| formula | space group | theory | result |
|---|---|---|---|
| AlGaNb6 | #200 | r²SCAN | mean Bader basin volume (Nb) 17.6 Å³; mean Bader basin volume (Ga) 18.1 Å³; mean Bader basin volume (Al) 14.6 Å³ |
| MnHf3Sc3Sb2 | #189 | r²SCAN | mean Bader basin volume (Sc) 12.9 Å³; mean Bader basin volume (Hf) 20.7 Å³; mean Bader basin volume (Mn) 25.8 Å³; mean Bader basin volume (Sb) 35.8 Å³ |
| CaRh3Ga2 | P6/mmm | r²SCAN | mean Bader basin volume (Ca) 13.9 Å³; mean Bader basin volume (Rh) 20.6 Å³; mean Bader basin volume (Ga) 13.4 Å³ |
| RbSbH2Cl8 | #2 | r2SCAN+rVV10 | mean Bader basin volume (Rb) 28.8 Å³; mean Bader basin volume (Sb) 12.2 Å³; mean Bader basin volume (H) 3.8 Å³; mean Bader basin volume (Cl) 31.7 Å³ |
| Sb2OSe2 | #36 | r²SCAN | mean Bader basin volume (Sb) 21.4 Å³; mean Bader basin volume (O) 13.5 Å³; mean Bader basin volume (Se) 31.6 Å³ |
| PtPdBa3 | #12 | r²SCAN | mean Bader basin volume (Ba) 37.1 Å³; mean Bader basin volume (Pd) 39.9 Å³; mean Bader basin volume (Pt) 41.6 Å³ |
| NiP2S6 | #5 | r2SCAN+rVV10 | mean Bader basin volume (Ni) 9.8 Å³; mean Bader basin volume (P) 10.8 Å³; mean Bader basin volume (S) 24.8 Å³ |
| ZnIn3 | Pnma | r²SCAN | mean Bader basin volume (Zn) 18.8 Å³; mean Bader basin volume (In) 25.2 Å³ |
| Bi6Y5Sr | #12 | r2SCAN+rVV10 | mean Bader basin volume (Sr) 19.7 Å³; mean Bader basin volume (Y) 17.8 Å³; mean Bader basin volume (Bi) 46.4 Å³ |
| Sr5Si2N6 | #12 | r²SCAN | mean Bader basin volume (Sr) 18.1 Å³; mean Bader basin volume (Si) 3.7 Å³; mean Bader basin volume (N) 19.5 Å³ |
| Al3Hf3C | #227 | r²SCAN | mean Bader basin volume (Hf) 15.0 Å³; mean Bader basin volume (Al) 18.7 Å³; mean Bader basin volume (C) 13.8 Å³ |
| Sc5MnIr6 | Immm | r²SCAN | mean Bader basin volume (Sc) 9.3 Å³; mean Bader basin volume (Mn) 10.8 Å³; mean Bader basin volume (Ir) 22.8 Å³ |